DFT results

[PBEsol with the coupling to phonons] La5ThIn2 [P4/mmm]: linear specific heat coefficient = 66.69 mJ/(mol K²)
[DFT-HSE06] Na2TiO3 [C2/c, No. 15]: calculated band gap E_g = 5.38 eV
[DFT-r2SCAN] BaZnOS [Cmcm]: volumetric mass density = 5.33 g cm⁻³, energy above the lowest-energy combination of other phases = -22 meV per atom, E_coh = 4.38 eV/atom
[DFT-r2SCAN] LaCuZnP2 [P3m1]: high-frequency dielectric constant = 16.02, lowest zone-centre optical mode frequency = 74 1/cm, maximum zone-center phonon frequency with LO-TO splitting = 339 1/cm